First-principles data

Task: estimate the r²SCAN+U result for Fe2MnPb8F24 (space group P21/c).
Answer: distance to the next valence band of its spin 0.00 eV and distance to the valence top of the other spin 1.65 eV

Task: estimate the r2SCAN result for CuZn2F6 (space group P21/c).
Answer: distance to the next valence band of its spin 0.00 eV and distance to the valence top of the other spin 0.70 eV

Q: What does r2SCAN give for Fr2OsBrClF4 (space group Fmm2)?
A: The distance to the next valence band of its spin is 0.54 eV.

Task: estimate the r2SCAN result for Cm(CN2)Cl (space group P21/m).
Answer: distance to the next valence band of its spin 0.02 eV

Q: What does r²SCAN+rVV10 give for Cs2RbPtO2 (space group Pnnm)?
A: The distance to the next valence band of its spin is 0.00 eV.

Task: estimate the r²SCAN+rVV10 result for ULa2Na3Te6 (space group C2/m).
Answer: distance to the next valence band of its spin 0.00 eV

Task: estimate the r²SCAN+U result for CeLiFr2Cl6 (space group Fm-3m).
Answer: distance to the next valence band of its spin 2.06 eV and distance to the valence top of the other spin 2.08 eV

Q: What does r²SCAN+U give for FeMg2BiO6 (space group R3)?
A: The distance to the next valence band of its spin is 0.08 eV.

Q: What does r2SCAN give for RhZnBa2O6 (space group Fm-3m)?
A: The distance to the next valence band of its spin is 0.09 eV.

Q: What does r²SCAN+U give for Ba2Nb3WO12 (space group R-3m)?
A: The distance to the next valence band of its spin is 2.10 eV.

Task: estimate the r²SCAN+U result for InMnKF6 (space group P-31c).
Answer: distance to the next valence band of its spin 0.00 eV and distance to the valence top of the other spin 2.93 eV

Q: What does r²SCAN+rVV10 give for CaO4 (space group P2/m)?
A: The distance to the next valence band of its spin is 0.00 eV.

Task: estimate the r²SCAN+U result for HfVF6 (space group C2/m).
Answer: distance to the next valence band of its spin 0.00 eV

Q: What does r2SCAN give for K2AuPuO6 (space group I4/mmm)?
A: The distance to the next valence band of its spin is 0.05 eV.

Task: estimate the r²SCAN+rVV10 result for Na2CaRuCl8 (space group P2/m).
Answer: distance to the next valence band of its spin 0.41 eV

Q: What does r²SCAN+U give for CuNiF4 (space group P21/c)?
A: The distance to the next valence band of its spin is 0.52 eV.